First-principles data

LDA gives CuAl$_3$ intermetallic (#221) an electronic density of states near the Fermi level (within about 0.2 eV) of 0.345 states/eV per atom and an average Fermi velocity of 12.87 10⁵ m/s.
HSE06 predicts that Cs2Sn2O3 (R-3m) has a calculated smallest valence-to-conduction band separation at the same k-point of 1.58 eV.
MACE-MPA-0 (machine-learned potential) predicts that magnesium germanium nitride (#160) has a Hill-averaged shear modulus G$_H$ of 64.12 GPa, a Hill Young's modulus E$_H$ of 163.9 GPa, an elastic tensor component C$_{11}$ of 238.6 GPa, an elastic tensor component C$_{12}$ of 75.81 GPa, an elastic tensor component C$_{13}$ of 50.36 GPa and an elastic tensor component C$_{33}$ of 277.7 GPa.
r2SCAN gives zinc chromate (#63) a cell volume per atom of 11.9 A^3/atom.